Computed values

ZnMoTeO6 (P2_12_12), p-type conduction
functional: HSE06 + SOC
600 K Seebeck coefficient when doped to 1e+18 carriers per cubic centimeter: 824 uV/K
600 K Seebeck coefficient when doped to 1e+19 carriers per cubic centimeter: 626 uV/K
600 K Seebeck coefficient when doped to 1e+20 carriers per cubic centimeter: 428 uV/K
600 K Seebeck coefficient when doped to 1e+21 carriers per cubic centimeter: 230 uV/K

CsMgNiCl6 (C2)
functional: HSE06
calculated band gap: 1.49 eV